Calculations on NiFe (#131) (P42/mmc symmetry prior to optimization) with r2SCAN+rVV10 (remark: doubtful: it includes the strain energy of another functional's geometry) yield a formation energy of -0.08 eV/atom. Calculations on IrTeSe2 (P1) with r2SCAN yield a formation energy of -0.23 eV/atom. With r2SCAN, we obtain for Hf$_{3}$NbCo$_{8}$ (#160) a formation energy of -0.20 eV/atom. Calculations on BiGeSbSe$_{4}$ (#160) with LDA (remark: doubtful: it includes the strain energy of another functional's geometry) yield a formation energy of -0.25 eV/atom. Calculations on La$_{5}$Fe$_{2}$Ag (#140) with r2SCAN yield a formation energy of 0.06 eV/atom. Calculations on Cu$_{2}$Zn$_{3}$ (#74) with r2SCAN yield a formation energy of -0.05 eV/atom. In the lab, Cu2Zn3 (phase not stated) shows a formation enthalpy of -16 kcal/mol (298 K). With r2SCAN, we obtain for Fr2AgCuF6 (I4/mmm) a formation energy of -2.18 eV/atom. With r2SCAN, we obtain for Ta$_{2}$Fe$_{3}$Co (#166) a formation energy of -0.08 eV/atom. With r2SCAN+U, we obtain for NiPdTeO$_{6}$ (#102) a formation energy of -1.01 eV/atom. Calculations on MgIr4Zn2Ga (P4/mmm) with MACE-MPA-0 (machine-learned potential) yield a formation energy of -0.29 eV/atom. Calculations on Y$_{3}$CoC$_{4}$ (#2) with r2SCAN yield a formation energy of -0.34 eV/atom. Calculations on CaLaMg$_{2}$Ni (#123) with r2SCAN yield a formation energy of -0.13 eV/atom. With r2SCAN, we obtain for Mg$_{14}$HfCu (#38) a formation energy of 0.06 eV/atom. Calculations on PtAl3 (Cmcm) with r2SCAN yield a formation energy of -0.68 eV/atom. Calculations on C$_{14}$H$_{20}$N$_{2}$O$_{2}$ (#14) with r2SCAN+rVV10 yield a formation energy of -0.15 eV/atom. With r2SCAN+rVV10, we obtain for Rb$_{5}$GaCl$_{6}$ (#12) a formation energy of -2.01 eV/atom.